Simulation summary

r2SCAN with HSE06 band edges gives Al on Sn's site in SrSn(PO4)2 [C2/c] (in the growth that favours it most) (remark: further charges may be stable) a formation energy E_f of the defect with charge +1 for a Fermi level at the top of the valence band of 1.84 eV and a formation energy E_f of the defect with charge -1 for a Fermi level at the top of the valence band of 2.88 eV.

r2SCAN with HSE06 band edges gives a native oxygen interstitial in rhombohedral In₆MoO₁₂ [R3̄, #148] (defect formation energy minimized over growth conditions) a formation energy E_f of the defect with charge +3 for a Fermi level at the top of the valence band of -1.09 eV, a formation energy E_f of the defect with charge +2 for a Fermi level at the top of the valence band of 0.01 eV, a formation energy E_f of the defect with charge +1 for a Fermi level at the top of the valence band of 1.05 eV, a formation energy E_f of the defect with charge 0 for a Fermi level at the top of the valence band of 2.72 eV and a formation energy E_f of the defect with charge -1 for a Fermi level at the top of the valence band of 5.26 eV.

r2SCAN with HSE06 band edges gives Bi on Sr's site in Sr2BiV3O11 [P-1] (site 2i at 0.15 0.25 0.48, in the growth that favours it most) a formation energy E_f of the defect with charge +3 for a Fermi level at the top of the valence band of -4.06 eV.

r2SCAN+rVV10 with HSE06 band edges predicts that a nitrogen-on-sulfur substitution in 4H-SnS₂ [P6₃mc, #186] (2b position, (x, y, z) = (1/3, 2/3, 0.38), growth chemical potentials giving the defect its lowest E_form) has a formation energy E_f of the defect with charge +1 for a Fermi level at the top of the valence band of 2.23 eV, a formation energy E_f of the defect with charge 0 for a Fermi level at the top of the valence band of 3.20 eV and a formation energy E_f of the defect with charge -1 for a Fermi level at the top of the valence band of 4.57 eV.

r2SCAN with HSE06 band edges gives a carbon-on-aluminum antisite defect in orthorhombic Al₄CO₄ [Cmc2₁, #36] (8b site (0.23, 0.34, 0.79), under growth conditions most favorable to the defect) a formation energy E_f of the defect with charge +1 for a Fermi level at the top of the valence band of 4.54 eV, a formation energy E_f of the defect with charge 0 for a Fermi level at the top of the valence band of 7.33 eV, a formation energy E_f of the defect with charge -1 for a Fermi level at the top of the valence band of 10.42 eV and a formation energy E_f of the defect with charge -2 for a Fermi level at the top of the valence band of 15.28 eV.

r2SCAN with HSE06 band edges gives a silicon-on-gallium substitution in ordered inverse spinel MgGa₂O₄ [P4₁22, #91] (4b site (0.5, 0.24, 0), under growth conditions most favorable to the defect) (remark: further charges may be stable) a formation energy E_f of the defect with charge +1 for a Fermi level at the top of the valence band of -2.80 eV and a formation energy E_f of the defect with charge 0 for a Fermi level at the top of the valence band of 1.91 eV.

r2SCAN with HSE06 band edges gives a native indium interstitial in trigonal In₂TeO₆ [P321, #150] (defect formation energy minimized over growth conditions) (remark: further charges may be stable) a formation energy E_f of the defect with charge +3 for a Fermi level at the top of the valence band of -3.97 eV.

r2SCAN+rVV10 with HSE06 band edges predicts that an oxygen-site vacancy in monoclinic V₂O₅ [C2/m, #12] (Wyckoff position 4i (0.15, 0, 0.48), chemical potentials set by the decomposition products) (remark: further charges may be stable) has a formation energy E_f of the defect with charge +2 for a Fermi level at the top of the valence band of -3.85 eV and a formation energy E_f of the defect with charge +1 for a Fermi level at the top of the valence band of -1.33 eV.